Simulation summary

CdFe(SO4)2 (C2/m) by r2SCAN+U -> electrons per atom (filled shells, O 2p) 5.0, band centre from the valence band top (filled shells, O 2p) -4.57 eV
CaNb2Rh3 (P4/mmm) by r²SCAN -> electrons per atom (filled shells, Nb 4d) 4.1, band centre from the Fermi level (filled shells, Nb 4d) -3.25 eV, electrons per atom (filled shells, Rh 4d) 8.3, band centre from the Fermi level (filled shells, Rh 4d) -3.12 eV
V3Fe4 (R-3) by r²SCAN -> electrons per atom (filled shells, V 3d) 3.9, band centre from the Fermi level (filled shells, V 3d) -2.44 eV, electrons per atom (filled shells, Fe 3d) 6.7, band centre from the Fermi level (filled shells, Fe 3d) -3.02 eV
MgIr2Al2 (P4/mbm) by r²SCAN -> electrons per atom (filled shells, Ir 5d) 8.3, band centre from the Fermi level (filled shells, Ir 5d) -2.98 eV, electrons per atom (filled shells, Al 3p) 2.3, band centre from the Fermi level (filled shells, Al 3p) -4.24 eV